We ran r²SCAN on Cu6 P3 Sr2 in P-62m and found that its energy above hull is 52 meV/atom, its cohesive energy is 3.89 eV/atom, its states at Fermi level is 0.19 per eV per atom, its unenhanced Sommerfeld coefficient is 5.1 mJ/(mol K²) and its density is 5.55 g/cm³. We ran r²SCAN on Au1 Mn4 N2 Zn1 in Amm2 and found that its energy above hull is 64 meV/atom, its cohesive energy is 3.84 eV/atom, its states at Fermi level is 0.24 per eV per atom, its unenhanced Sommerfeld coefficient is 4.56 mJ/(mol K²), its density is 8.57 g/cm³ and its formation energy with spin-orbit coupling is -0.424 eV/atom.